When Ba3Ru2O7 (space group I4/mmm, no. 139) is calculated with r²SCAN+DMFT at 600 K, the smaller of the magnetic-ion shares of the valence and conduction band edge states in DMFT, taken as 0 when no gap exists or a wide band sets it is 0.00 %. We ran PBEsol+DMFT at 600 K with U = 3 eV and a fixed double counting on Heusler Co2MnGa (u: 3.0, double counting: fixed, bands: pbesol, kelvin: 600) and found that its smaller of the magnetic-ion shares of the valence and conduction band edge states in DMFT, taken as 0 when no gap exists or a wide band sets it is 0.00 %. When MnP-type iron monoarsenide is calculated with PBEsol+DMFT at 600 K with a fixed double counting, the smaller of the magnetic-ion shares of the valence and conduction band edge states in DMFT, taken as 0 when no gap exists or a wide band sets it is 0.00 % and the site-averaged persistent magnetic moment μ_Fe in DMFT is 0.71 μB. We ran PBEsol+DMFT at 600 K on Ca4Mg3FeSi8O24 (space group P1, no. 1) and found that its smaller of the magnetic-ion shares of the valence and conduction band edge states in DMFT, taken as 0 when no gap exists or a wide band sets it is 24 %. We ran PBEsol+DMFT at 600 K with U = 6.9 eV on BiCoO3 (space group Pnma) (u: 6.9, double counting: following, bands: pbesol, kelvin: 600) and found that its smaller of the magnetic-ion shares of the valence and conduction band edge states in DMFT, taken as 0 when no gap exists or a wide band sets it is 75 %. We ran r²SCAN+DMFT at 600 K with a fixed double counting on La6CoIn2 (space group C2/m) and found that its smaller of the magnetic-ion shares of the valence and conduction band edge states in DMFT, taken as 0 when no gap exists or a wide band sets it is 0.00 %. We ran r²SCAN+DMFT at 600 K with J = 1.1 eV and a fixed double counting on FeSi-type manganese silicide (j: 1.1, double counting: fixed, kelvin: 600) and found that its smaller of the magnetic-ion shares of the valence and conduction band edge states in DMFT, taken as 0 when no gap exists or a wide band sets it is 0.00 %. When MnFeGa2 (space group P4/mmm, no. 123) is calculated with PBEsol+DMFT at 600 K with a fixed double counting, the smaller of the magnetic-ion shares of the valence and conduction band edge states in DMFT, taken as 0 when no gap exists or a wide band sets it is 0.00 %. When Nb8Tc2O25 (space group I-4) (double counting: fixed, bands: pbesol, kelvin: 600) is calculated with PBEsol+DMFT at 600 K with a fixed double counting, the smaller of the magnetic-ion shares of the valence and conduction band edge states in DMFT, taken as 0 when no gap exists or a wide band sets it is 0.00 %. We ran r²SCAN+DMFT at 600 K with a fixed double counting on Fe2MoAl (space group Fm-3m, no. 225) (double counting: fixed, bands: r2scan, kelvin: 600) and found that its smaller of the magnetic-ion shares of the valence and conduction band edge states in DMFT, taken as 0 when no gap exists or a wide band sets it is 0.00 %. When NiPdCu2 (space group P4/mmm, no. 123) (double counting: fixed, bands: pbesol, kelvin: 600) is calculated with PBEsol+DMFT at 600 K with a fixed double counting, the smaller of the magnetic-ion shares of the valence and conduction band edge states in DMFT, taken as 0 when no gap exists or a wide band sets it is 0.00 %. We ran PBEsol+DMFT at 600 K with a fixed double counting on Fe2Co3Si (space group Cmmm) and found that its smaller of the magnetic-ion shares of the valence and conduction band edge states in DMFT, taken as 0 when no gap exists or a wide band sets it is 0.00 %.